crystal; method; remark; result
orthorhombic Ti6Ge5(010) deposited on hexagonal AlN(10-10); r²SCAN+rVV10; this method failed a lab check: work of separation; work of separation 1.85 J/m²
C2/m As2Te3(100) on I-42m NiSi3P4(101); r²SCAN+rVV10; -; "work of separation 0.648 J/m²; shortest distance across 2.25 Å; interface dipole -0.935 eV"
F-43m AlP(100) on Cmc21 SrBi2Ta2O9(100); r²SCAN+rVV10; -; "work of separation 2.95 J/m²; shortest distance across 1.75 Å; interface dipole 0.86 eV"
trigonal PtS2(0001) deposited on orthorhombic PtO2(010); r²SCAN+rVV10; -; "work of separation 0.51 J/m²; shortest distance across 2.38 Å; interface dipole -1.79 eV"
cubic PdCu3(111) deposited on α-B6O(10-11); r²SCAN+rVV10; this method failed a lab check: work of separation; work of separation 3.09 J/m²
P63/mmc Ti2AlC(0001) on P6422 TaSi2(0001); r²SCAN+rVV10; -; "work of separation 4.86 J/m²; shortest distance across 2.49 Å; contact potential 0.46 eV"
cubic TaN(100) deposited on tetragonal HfO2(001); r²SCAN+rVV10; this method failed a lab check: work of separation; work of separation 2.30 J/m²
cubic SrCl2(110) deposited on tetragonal BaS3(001); r²SCAN+rVV10; -; "work of separation 0.299 J/m²; shortest distance across 2.95 Å; interface dipole -0.0388 eV"
tetragonal MnIr(110) deposited on monoclinic TaSb2(20-1); r²SCAN+rVV10; -; "work of separation 3.00 J/m²; shortest distance across 2.53 Å; contact potential 0.03 eV"
P21/c SrNb2O6(010) on F-43m ZnS(110); r²SCAN+rVV10; -; "work of separation 0.55 J/m²; shortest distance across 2.02 Å; interface dipole -0.86 eV"
antiperovskite Na3OCl(110) deposited on orthorhombic La2TiO5(001); r²SCAN+rVV10; -; "work of separation 1.36 J/m²; shortest distance across 1.82 Å; interface dipole -1.23 eV"
Cmcm TiSi2(010) on Cmcm HfSi2(010); r²SCAN+rVV10; -; "work of separation 4.71 J/m²; shortest distance across 2.63 Å; contact potential -0.0690 eV"
R3m Sb2TeSe2(0001) on Fm-3m HfO2(111); r²SCAN+rVV10; -; "work of separation 0.31 J/m²; shortest distance across 3.20 Å"
Zn(0001)/BN(0001) (layered boron nitride type) stack; r²SCAN+rVV10; this method failed its lab check; "work of separation 0.41 J/m²; work of adhesion (at most twice the metal's surface energy) 0.41 J/m²; contact angle 107 degrees"
tetragonal Mo5Si3(100) deposited on α-ZnAl2S4(100); r²SCAN+rVV10; this method failed a lab check: work of separation; work of separation 2.09 J/m²
cubic Ni3Ge(111) deposited on trigonal ZrSe2(0001); r²SCAN+rVV10; this method failed a lab check: work of separation; work of separation 0.96 J/m²
cubic NbN(100) deposited on cubic Rb2O(100); r²SCAN+rVV10; this method failed a lab check: work of separation; work of separation 0.366 J/m²
Sc(0001) on TaN-ended Ta2N(11−21) (ε-Fe2N structure); r²SCAN+rVV10; this method failed its lab check; "work of separation 3.78 J/m²; work of adhesion (at most twice the metal's surface energy) 3.00 J/m²; contact angle 0 degrees"
cubic YB12(100) deposited on pyroxene-type BiGaO3(001); r²SCAN+rVV10; this method failed a lab check: work of separation; work of separation 1.94 J/m²
orthorhombic MgSiN2(120) deposited on tetragonal SnO2(100), coincidence cell 3; r²SCAN+rVV10; -; "work of separation 2.69 J/m²; shortest distance across 1.66 Å; interface dipole -1.75 eV"
Pna21 CdP2(100) on P212121 GeF2(100); r²SCAN+rVV10; -; "work of separation 0.49 J/m²; shortest distance across 2.26 Å; interface dipole -0.36 eV"
tetragonal K2PtCl4(201) deposited on cubic BN(110); r²SCAN+rVV10; -; "work of separation 0.26 J/m²; shortest distance across 2.40 Å; interface dipole -1.14 eV"
Rh(111)/bixbyite-type Y2O3(110) stack; r²SCAN+rVV10; this method failed a lab check: a work of adhesion's change between two substrates; "work of separation 1.98 J/m²; work of adhesion (at most twice the metal's surface energy) 1.98 J/m²; contact angle 105 degrees"